According to r2SCAN, Y2Ca2O5 (R-3m) has a net magnetic moment of 0.00 μB per formula unit. At the r2SCAN level, ScAgSeS (F-43m) shows a net magnetic moment of 0.00 μB per formula unit. According to r²SCAN+U+rVV10, WMnKBr6 (P2221) has a net magnetic moment of 0.00 μB per formula unit. According to r²SCAN+rVV10, ScInSe3 (P21/m) has a net magnetic moment of 0.00 μB per formula unit. According to PBEsol, Ni4Pd3Pt (I4/mmm) has a net magnetic moment of 4.18 μB per formula unit. At the LDA (VWN) level, PtReSe2Te2 (P-3m1) (remark: another spin order may be lower) shows a net magnetic moment of 1.02 μB per formula unit. According to optB86b-vdW, PbO (Pmn21) has a net magnetic moment of 0.00 μB per formula unit. According to r²SCAN+rVV10, TeO2 (Pbcn) has a net magnetic moment of 0.00 μB per formula unit. According to r2SCAN, PaIrAl (P-62m) has a net magnetic moment of 0.00 μB per formula unit. According to r²SCANh, W7USb16O48 (P1) has a net magnetic moment of 0.00 μB per formula unit. According to r2SCAN, NaBaMn4As4 (P4/mmm) has a net magnetic moment of 0.00 μB per formula unit. According to r2SCAN, SrSc11Zr4N16 (I4/mmm) has a net magnetic moment of 0.00 μB per formula unit.